Calculated properties

In₃Ni₂IrMg₃ (P-62m) | HSE06 | conventional cell volume 153.8 Å³ | number of formula units Z 1